Computed values

r2SCAN+rVV10 gives Pd2Si (0001) deposited on WS2 (0001) (remark: this method failed a lab check: work of separation) a work of separation of 1.02 J/m².
r2SCAN predicts that HfZr2O (Pnna) has a unscreened plasma energy of free electrons of 2.88 eV, a least unscreened plasma energy over polarisations of 1.46 eV, a lowest plasmon of 15.89 eV, a sunlight absorbed by an opaque piece of 47 %, a daylight through a 10 nm film of 23 % and a width of hyperbolic range of 0.01 eV.
r2SCAN+rVV10 gives PrIn2Cl5 (Pnma) an elastic constant (C11) of 33.3 GPa, an elastic constant (C12) of 17.8 GPa, an elastic constant (C13) of 14.0 GPa, an elastic constant (C22) of 50.8 GPa, an elastic constant (C23) of 25.3 GPa and an elastic constant (C33) of 32.4 GPa.
r2SCAN predicts that a substitutional sodium impurity at the zinc site paired with a substitutional sodium impurity at the zinc site in zinc-blende ZnS (F-43m) has a metastable transition level above valence band (0/-1) of 0.45 eV and a metastable transition level above valence band (-1/-2) of 0.55 eV.
r2SCAN predicts that α-KAlH4 has a mean on site force constant (K) of 25 N/m, a mean on site force constant (Al) of 282 N/m and a mean on site force constant (H) of 77 N/m.
r2SCAN+rVV10 gives Cs3Y2BiSe6 (C2/m) a field gradient Vzz (Y) of 1.66 ×10²¹ V/m², a field gradient's asymmetry (Y) of 0.03, a field gradient Vzz (Bi) of -6.54 ×10²¹ V/m², a field gradient's asymmetry (Bi) of 0.04, a quadrupole coupling size (Bi) of 66.7 MHz and a highest NQR line (Bi) of 11.1 MHz.
r2SCAN gives CsAlF4 (P-62m) a mean on site force constant (Cs) of 40 N/m, a mean on site force constant (Al) of 386 N/m and a mean on site force constant (F) of 145 N/m.
OFR2 predicts that PdRhIn2 (Fm-3m) has a formation energy of -0.46 eV/atom.
r2SCAN+U gives KPuBr6 (R-3) a sizes of spin moments (with spin-orbit coupling, Pu) of 3.44 μB.
r2SCAN gives AgCrSnS3 (Cmcm) a mean spins with what they induce (Cr) of 3 μB.
r2SCAN predicts that CrCoPt6 (P4/mmm) has a states at Fermi level with spin-orbit coupling of 1.18 per eV per atom and a cohesive energy with spin-orbit coupling of 5.09 eV/atom.
r2SCAN+rVV10 predicts that GeTe2 (I-42d) has a thermal pressure at 300 K (a) of 0.55 MPa/K, a thermal pressure at 300 K (b) of 0.55 MPa/K and a thermal pressure at 300 K (c) of 0.79 MPa/K.
r2SCAN predicts that Ca6Ir2Ag (Immm) has a states at the Fermi level of 0.52 per eV per atom.
r2SCAN predicts that PdPt8 (I4/mmm) has a log moment slope with log volume of 11.5 and a hydrostatic bulk modulus of 251 GPa.
r2SCAN predicts that FePdSi (P4/nmm) has a width of hyperbolic range of 0.00 eV and a mean interband ε2 from 800 to 2500 nm of 39.
r2SCAN predicts that Mg2Pt3Al9 (Cmcm) has a states at the Fermi level of 0.17 per eV per atom.
r2SCAN gives KScO2 (P63/mmc) a calculated least direct gap of 4.79 eV.
r2SCAN+U gives MgVP2O7 (P-1) an energy above hull of 47 meV/atom and a density of 3.41 g/cm³.
PET-OMat-S (machine-learned potential) gives GaIn4As3Sb2 (R3m) a volume of 31.1 Å³/atom.
PET-OMat-S (machine-learned potential) gives A15 V3Pb (Pm-3n) a lowest optical phonon at the zone centre (negative if imaginary) of 65.85 cm⁻¹.
r2SCAN+rVV10 gives Cs4AuI2Cl (P2/m) an energy above hull of 66 meV/atom, a cohesive energy of 2.89 eV/atom, a density of 4.27 g/cm³ and a formation energy with spin-orbit coupling of -1.478 eV/atom.
r2SCAN+SOC predicts that mobile electrons in LaGaTiO5 (C2/c) has a Seebeck coefficient at 300 K (doping 1e+18 per cm³) of -595 μV/K, a Seebeck coefficient at 300 K (doping 1e+19 per cm³) of -400 μV/K, a Seebeck coefficient at 300 K (doping 1e+20 per cm³) of -227 μV/K and a Seebeck coefficient at 300 K (doping 1e+21 per cm³) of -132 μV/K.
r2SCAN gives Sr2In3Ga4Al (P-4m2) a colour CIELAB (L*) of 81, a colour CIELAB (a*) of 3, a colour CIELAB (b*) of -3 and a colour CIELAB (C*) of 4.
r2SCAN gives AgMnSnS4 (Imma) (absolute temperature 600 K) a lattice thermal conductivity of 1.2 W/(m K), an isotopically pure lattice thermal conductivity of 1.2 W/(m K), a lattice thermal conductivity in 100 nm grains of 0.95 W/(m K), a lattice thermal diffusivity of 0.61 mm²/s, an isochoric heat capacity of 1.93 MJ/(m³ K) and a heat capacity weighted anharmonic linewidth percent of frequency of 6.3.
HSE06+SOC predicts that mobile electrons in Sr7Hf(BO3)6 (R-3) has a Seebeck coefficient at 600 K (doping 1e+18 per cm³) of -519 μV/K, a Seebeck coefficient at 600 K (doping 1e+19 per cm³) of -323 μV/K, a Seebeck coefficient at 600 K (doping 1e+20 per cm³) of -143 μV/K and a Seebeck coefficient at 600 K (doping 1e+21 per cm³) of -27 μV/K.
r2SCAN+rVV10 with HSE06 band edges gives Rb2S (110)/Si (110) a valence offset (film less substrate) of -1.85 eV and a conduction offset (film less substrate) of -0.01 eV.
r2SCAN gives Pd6BiSe (R-3m) a resistivity times mean free path along worst axis of 15.1 ×10⁻¹⁶ Ω m².
r2SCAN predicts that FeSeS (Pmn21) has a distance to the next valence band of 0.14 eV.
PBEsol on HSE06 bands+SOC gives chalcopyrite ZnSnN2 (+2% strain applied along the [001] axis) an electron mobility at 300 K (mean over directions) of 2364 cm²/(V s), an electron mobility at 300 K (along the stress) of 2282 cm²/(V s), an electron mobility at 300 K (across the stress, on average) of 2406 cm²/(V s), a hole mobility at 300 K (mean over directions) of 81.44 cm²/(V s), a hole mobility at 300 K (along the stress) of 73.26 cm²/(V s) and a hole mobility at 300 K (across the stress, on average) of 85.54 cm²/(V s). When ZnSnN2 (amorphous) is measured, the electron mobility is 0.988 cm²/(V s) (film, Hall mobility, n-type, annealed at 300 °C, X-ray amorphous with 5-10 nm crystallites, Hall effect).
r2SCAN+rVV10 gives BaTcBr6 (C2/m) a mean Bader basin volume (Ba) of 28.8 Å³, a mean Bader basin volume (Tc) of 13.7 Å³ and a mean Bader basin volume (Br) of 33.8 Å³.
r2SCAN gives LaRhSiN (P4/nmm) a bulk modulus of 159 GPa.
r2SCAN+rVV10 shifted to the HSE06 gap predicts that Cs2TlI5 (I4mm) has a calculated onset above band gap of 0.27 eV, an onset of direct absorption at 10 per μm of 1.92 eV, a direct absorption at 589 nm of 20 per μm and an efficiency of an ideal solar cell 0.5 μm thick by direct absorption of 24.9 %.